DFT results

According to r2SCAN+rVV10, Pd2IrTe6 (space group P-31m) has a density of 8.84 g/cm³, an energy relative to competing phases of -4 meV per atom, an E_coh per atom of 3.85 eV per atom and a total density of states (TDOS) at E_F of 0.31 per eV per atom.
According to PET-OMAD-S (machine-learned potential), Al2 N1 P1 (space group P3m1) has a G_VRH of 45.13 GPa, a Young's modulus E in the Hill approximation of 119.3 GPa, a single-crystal elastic constant C11 of 166.3 GPa, a single-crystal elastic constant C12 of 76.54 GPa, a single-crystal elastic constant C13 of 66.80 GPa and a single-crystal elastic constant C33 of 264.3 GPa.
According to phonons at Γ and the response to a field (r2SCAN), olivine-type BeAl2O4 (temperature: 300, bands: hse06, carriers: holes, doping: 19) has a static dielectric constant used in AMSET of 8.8 and an effective polar optical phonon energy ħω_po of 102 meV.
According to HSE06 with spin-orbit coupling, Sb2 Te3 (space group R3m) has a HSE06 Rashba coefficient α_R at the VBM of 1.68 eV Å, an overall single-axis fraction of the CBM spin texture (HSE06) of 50 %, a difference between the minimum direct gap and the fundamental gap (HSE06+SOC) of 0.00 eV, a HSE06-calculated overall uniaxial share of spin polarisation at the valence band edge of 50 % and a valley splitting energy at the top of the valence band with the HSE06 hybrid functional of 0.000 meV.
According to r2SCAN, B2 Co2 Gd1 (space group I4/mmm) (remark: the magnetic order is undecided) has a net magnetization of 1.42 μB per atom. In the lab, it shows a saturation moment per atom of 1.4 μB (single crystal).
At the r2SCAN+rVV10, at 0 K, by one route level, Ag1 S2 Tm1 (space group I41md) shows a spontaneous electric polarisation (P_s) of 11.0 μC/cm2.
At the r2SCAN level, B2 H1 Mo2 Ni1 (space group P4/mbm) shows an atomic volume of 8.9 Å³/atom.
According to r2SCAN+rVV10, Bi1 Li1 Te2 (space group P3m1) has an enthalpy of formation of -0.58 eV per atom.
According to HSEsol, Cd1 Li2 S4 Si1 (space group Pna21) has an enthalpy of formation of -1.09 eV per atom.
At the MACE-MPA-0+D3(BJ) (machine-learned potential) level, cassiterite (SnO2) (-2% (001) biaxial strain) shows a strain energy E_s of 8.903 meV per atom and a mean in-plane stress σ_∥ (positive = tensile) of -5.960 GPa.
According to LDA, Ca3PCl3 perovskite has an enthalpy of formation of -2.21 eV per atom.
At the r2SCAN level, Al3 Be1 (space group Pm-3m) shows a logarithmic average phonon frequency ω_log of 29.3 meV, a clean-limit London penetration depth (r2SCAN) of 21 nm, a clean-limit coherence length (r2SCAN) of 250 nm, a relative spread of the superconducting gap Δ_k across the Fermi surface in r2SCAN of 29 % and a λ⟨ω²⟩ (r2SCAN) of 645 meV².
At the r2SCAN level, half-Heusler LiMgBi shows a density of 5.15 g/cm³, an energy relative to competing phases of 181 meV per atom and an E_coh per atom of 2.22 eV per atom.
At the HSE06 level, Mo1 Na2 O4 (space group Cmcm) shows a computed band gap E_g of 5.92 eV. Experiment gives Mo1 Na2 O4 (Fd-3m) an optical gap of 4.57 eV (absorption edge from [F(R)hv]^2 plot, UV-Vis diffuse reflectance).
According to r2SCAN+rVV10, BaRh2Ga (space group Pmmn) has a density of 7.33 g/cm³, an E_coh per atom of 4.67 eV per atom and a total density of states (TDOS) at E_F of 0.417 per eV per atom.
According to r2SCAN, C1 Cl1 N2 Sc1 (space group Cmmm) has a density of 2.39 g/cm³, an energy relative to competing phases of 42 meV per atom and an E_coh per atom of 5.75 eV per atom.